We ran DFT (r2SCAN) on MgGeAs2 (I-42d) and found that its phonon entropy at 50 K is 14.8 J/(mol K), its phonon entropy at 100 K is 42.8 J/(mol K), its phonon entropy at 200 K is 92.0 J/(mol K), its phonon entropy at 298 K is 127.2 J/(mol K), its phonon entropy at 600 K is 194.0 J/(mol K) and its phonon entropy at 1000 K is 244.4 J/(mol K). We ran PBEsol+DMFT on Ni2PdSn2 (P3m1) and found that its electronic specific-heat coefficient γ is 6.270 mJ/(mol K²). We ran PET-OMAD-S (machine-learned potential) on Ba2ZrNbO6 (Fm-3m) and found that its lowest Γ-point phonon frequency excluding acoustic modes (imaginary reported as negative) is 102.0 cm^-1, its mean linear expansion coefficient α at 300 K is 9.065 ppm/K, its heat-capacity-weighted average of the mode Grüneisen parameters at 300 K is 1.847, its Cp at 300 K is 211.1 J/(mol K) and its entropy at 298.15 K is 238.1 J/(mol K). We ran DFT (r2SCAN) on Cu5Sn4 with Pt on 3 of 15 Cu sites and found that its volume change on formation from the elements is -6.58 %, its heat of formation is -0.1821 eV/atom and its energy relative to competing phases is 0.0150 eV/atom. We ran r2SCAN+U on CaNiP2O7 (P-1) and found that its molar heat capacity at constant volume at 50 K is 24 J/(mol K), its molar heat capacity at constant volume at 100 K is 73 J/(mol K), its molar heat capacity at constant volume at 200 K is 141 J/(mol K), its molar heat capacity at constant volume at 298 K is 180 J/(mol K), its molar heat capacity at constant volume at 600 K is 236 J/(mol K) and its molar heat capacity at constant volume at 1000 K is 258 J/(mol K). We ran DFT (r2SCAN) on Ga5Sn4 (I4/mmm) and found that its distance to the convex hull is 216 meV atom⁻¹, its atomization energy per atom is 2.81 eV per atom, its density of states at the Fermi energy is 0.40 per eV per atom, its band-structure Sommerfeld coefficient γ_band is 8.55 mJ/(mol K²), its ρ is 6.80 g/cm^3 and its formation energy E_f calculated with spin–orbit coupling (SOC) is 0.219 eV per atom. When Sr2Au6Al3 (R-3c) is calculated with DFT (r2SCAN), the distance to the convex hull is 0.0 meV atom⁻¹, the atomization energy per atom is 3.88 eV per atom, the density of states at the Fermi energy is 0.38 per eV per atom, the band-structure Sommerfeld coefficient γ_band is 10.0 mJ/(mol K²), the ρ is 10.55 g/cm^3 and the formation energy E_f calculated with spin–orbit coupling (SOC) is -0.718 eV per atom. When full-Heusler Fe2TiSi is calculated with first-order quasi-harmonic phonons in HSE06 (with r2SCAN's k-mesh correction), the HSE06 direction-averaged linear CTE at 300 K is 6.1 ppm/K, the linear expansion coefficient α averaged over 300–1000 K with the HSE06 hybrid functional is 7.0 ppm/K, the Grüneisen γ (300 K, HSE06) is 1.52, the (∂P/∂T)_V at 300 K (HSE06) is 4.69 MPa/K, the HSE06 bulk modulus (Reuss average) at 300 K is 253.5 GPa and the specific heat at constant pressure at 300 K calculated with HSE06 is 83.6 J/(mol K).